{"formula": "intermetallic Ta₄Co₇Ag", "sg": "R-3m, No. 166", "case": "uniaxial [1-100] strain of -3%, laterally clamped", "xc": "DFT-PBEsol", "DOS within ~0.4 eV of E_F [states/eV per atom]": 1.333, "max. atomic spin moment m_s [μB]": 0.000, "strain energy [meV/atom]": 16.54, "axial stress under uniaxial loading (tensile positive) [GPa]": -14.40}
{"formula": "PuCl₂F₂", "sg": "Cmmm, No. 65", "xc": "r2SCAN+rVV10", "depth of the other spin channel's band edge below the valence band maximum [eV]": 1.03, "absolute difference between majority- and minority-spin CBM energies [eV]": 1.16}
{"formula": "Sr₂AlVO₅ (strontium aluminum vanadium oxide)", "sg": "Ima2, No. 46", "case": "300 K", "xc": "r2SCAN+U", "median mean free path of heat carriers [nm]": 48, "κ-weighted median phonon speed [km/s]": 3.5, "median relaxation time of heat-carrying phonons [ps]": 12}
{"formula": "GeNb₂O₅", "sg": "Pmmm, No. 47", "xc": "DFT-r2SCAN", "mass density [g/cc]": 5.63, "energy above the lowest-energy combination of other phases [meV/atom]": 279, "crystal binding energy relative to isolated atoms [eV per atom]": 6.12, "total DOS at the Fermi energy [per eV per atom]": 0.22}
{"formula": "La3NdO4Se3", "sg": "Amm2", "xc": "r2SCAN shifted to the HSE06 gap", "a-axis refractive index at 589 nm": 4.36, "RI at 589 nm (along b)": 2.39, "refractive index at 589 nm for light polarized along c": 2.32}
{"formula": "Gd₄GaSbS₉", "sg": "Aea2, No. 41", "measured": "density 5.54 g/cm³ (orthorhombic, single crystal, X-ray density)", "xc": "DFT-r2SCAN", "E above hull [meV/atom]": 0.0, "crystal binding energy relative to isolated atoms [eV per atom]": 4.98, "mass density [g/cc]": 5.45, "formation energy per atom including spin-orbit coupling [eV per atom]": -1.776}
{"formula": "intermetallic Ca₂Ni (010) surface", "sg": "Pnma, No. 62", "case": "5.9 Å thick layer", "xc": "DFT-r2SCAN", "WF [eV]": 2.80}
{"formula": "CoInF₅ (cobalt indium fluoride)", "sg": "C2/c, No. 15", "xc": "r2SCAN+U", "B/G": 2.77, "longitudinal acoustic velocity [km/s]": 5.60, "transverse speed of sound [km/s]": 2.76, "average elastic wave velocity v_m [km/s]": 3.10, "Debye temperature T_D [K]": 387, "minimal lattice thermal conductivity (k_min) [W/(m·K)]": 1.1}
{"formula": "C16H4AgCl4N8", "sg": "I41/a", "xc": "r2SCAN+rVV10", "ε″ (interband, 3 eV)": 0.45, "ε″ (interband, 5 eV)": 1.7}
{"formula": "Mg₆Be₂₄Se₂₅S₅", "sg": "Pm, No. 6", "xc": "r2SCAN+rVV10", "mass density [g/cc]": 4.00, "energy above the lowest-energy combination of other phases [meV/atom]": 36, "crystal binding energy relative to isolated atoms [eV per atom]": 4.18}
{"formula": "Ba₂MgBiSb (barium magnesium bismuth antimonide)", "sg": "Cmc2₁, No. 36", "xc": "r2SCAN+rVV10 and r2SCAN", "average LO phonon energy [meV]": 17}
{"formula": "Cs₂NiO₄ (cesium nickel oxide)", "sg": "Pnma, No. 62", "case": "(101) surface plane, nonmagnetic calculation", "xc": "r2SCAN+U", "surface energy σ [J m⁻²]": 0.28}
{"formula": "LiNdO₂ (lithium neodymium oxide)", "sg": "P2₁/c, No. 14", "xc": "DFT-r2SCAN", "ΔH_f [eV per atom]": -3.01}
{"formula": "Al₂Se₅ (aluminum selenide)", "sg": "C2/m, No. 12", "xc": "rev-vdW-DF2", "calculated band gap of the free-standing monolayer [eV]": 1.52}
{"formula": "TlRe₃S₄Cl₂", "sg": "P-1, No. 2", "xc": "r2SCAN+rVV10", "DOS-weighted average of E − E_VBM over occupied S 3p states [eV]": -3.17, "Cl 3p orbital occupancy per atom": 5.4, "DOS-weighted average of E − E_VBM over occupied Cl 3p states [eV]": -2.61}
{"formula": "CaAs (calcium arsenide)", "sg": "P-62m, No. 189", "xc": "r2SCAN+rVV10", "mean atoms-in-molecules (AIM) basin volume for Ca [Å3]": 14.7, "mean atoms-in-molecules (AIM) basin volume for As [Å3]": 37.3}